| crystal | symmetry | system | theory | remark | result |
|---|---|---|---|---|---|
| double perovskite Cs2NaInCl6 | - | - | r²SCAN | - | one-third of the trace of the high-frequency dielectric tensor 2.757; directionally averaged long-wavelength refractive index 1.661; birefringence Δn (ne − no) 0.000 |
| tetragonal SrRuSi | P4/nmm, #129 | - | r²SCAN | - | Ru 4d orbital occupancy per atom 7.7; ruthenium 4d band centre (filled states only, Fermi level at zero) -2.49 eV; Si 3p orbital occupancy per atom 3.0; silicon 3p band centre (filled states only, Fermi level at zero) -3.10 eV |
| orthorhombic CaIrZnGa | Amm2, #38 | - | r²SCAN | - | interband part of Im ε(ω) at a photon energy of 0.5 eV 92; interband part of Im ε(ω) at a photon energy of 0.75 eV 49; interband part of Im ε(ω) at a photon energy of 1 eV 34; interband part of Im ε(ω) at a photon energy of 1.25 eV 26; interband part of Im ε(ω) at a photon energy of 1.5 eV 25; interband part of Im ε(ω) at a photon energy of 2 eV 18 |
| AgRh2F11 | I4/mcm | - | r²SCAN | has imaginary modes | largest imaginary phonon frequency -107 1/cm |
| hexagonal LaPt3Al2 | P6/mmm, #191 | - | r²SCAN | - | cell parameter a 5.638 angstrom; c-axis lattice parameter 3.955 angstrom; density 11.87 g/cm^3; average nearest-neighbor distance 2.677 angstrom; average bond length from Pt to its 8 closest atoms 2.690 angstrom |
| triclinic C14H10CuN2O11Sr | P-1, #2 | - | r²SCAN+rVV10 | - | energy above the ground-state hull 158 meV/atom; cohesive energy of the solid 5.34 eV per atom; density 2.39 g/cm^3 |
| monoclinic SiAsSe | C2/m, #12 | - | r²SCAN+rVV10 | - | modulus of rigidity 17 GPa; modulus of elasticity 41 GPa |
| tetragonal RbK3H4 | I4/mmm, #139 | - | r²SCAN | - | shortest K–H distance 2.78 angstrom; shortest Rb–H distance 2.88 angstrom |
| InNbF6 | Fm-3m | - | PET-MAD-S 1.6 (machine-learned potential) | - | wavenumber of the lowest-lying optical phonon at the Brillouin zone centre (negative if imaginary) -34.99 1/cm |
| rhombohedral HgZn4STe4 | R3m, #160 | +1% uniaxial strain along [1-100], other dimensions held | GGA-PBEsol | - | wavenumber of the lowest-lying optical phonon at the Brillouin zone centre (negative if imaginary) 20.08 1/cm |
| orthorhombic Eu2Pt3Si5 | Ibam, #72 | - | r²SCAN | - | electric field gradient (EFG) Vzz at europium nuclei 5.83 ×10²¹ V/m²; quadrupole asymmetry parameter for europium 0.96; magnitude of the Eu quadrupole coupling constant 127 MHz; Eu NQR frequency ν_NQR (highest line) 33.9 MHz |
| tetragonal Sr2In5Ga3 | P-4m2, #115 | - | r²SCAN | - | mean atoms-in-molecules (AIM) basin volume for Sr 21.6 Å³; mean atoms-in-molecules (AIM) basin volume for In 28.9 Å³; mean atoms-in-molecules (AIM) basin volume for Ga 24.2 Å³ |